Simulation summary

Crystal  Symmetry  Case  Functional  Remark  Electron effective mass [m_e]
BaSnF4  P4/mmm  -  MS1  -  0.55
Gd$_{3}$AlCrS$_{7}$  P1  -  r2SCAN  -  8.80
C$_{9}$H$_{9}$NO$_{2}$  P$\bar{1}$  -  rVV10  -  1.43
Ca2MoSeO8  I-4  1 + 1 superlattice  r2SCAN  doubtful  5.45